[MACE-MPA-0+D3(BJ) (machine-learned potential)] ordered Hf₀.₂₅Zr₀.₇₅Se₂ [P-3m1, No. 164], 2D slab, 1 layer thick: cleavage energy = 0.42 J/m²
[r2SCAN+rVV10] PbSnSe2Te [R3m], sheet, 1 layer: cleavage energy = 0.38 J/m²
[PET-OMat-S+D3(BJ) (machine-learned potential)] LaOBiS2 [P4/nmm], sheet, 1 layer: cleavage energy = 0.65 J/m²
[PBE+D3(BJ)] Td-tungsten(IV) telluride, 2D slab, 2L: cleavage energy = 0.59 J/m²